Formula & Theory & Remark & Result \\
\hline
crystalline MoPt on amorphous Al2O3 & r2SCAN with HSE06 band edges & a learned potential made the glass; doubtful & Schottky barrier height for holes 3.683 eV \\
Pnma IrSi(101) on Fm-3m PbS(100) & r2SCAN+rVV10 with HSE06 band edges & this method failed a lab check: a barrier's change between two metals on one substrate & Schottky barrier height for holes 0.22 eV \\
amorphous P$_{0.6}$Al$_{0.4}$O$_{2.1}$/4H-SiC interface & r2SCAN with hybrid band edges & a learned potential made the glass & hole tunneling barrier 3.00 eV \\
CaBi2 on ZnO(10-10) & r2SCAN with HSE06 band edges & this method failed its lab check & Schottky barrier height for holes 2.61 eV \\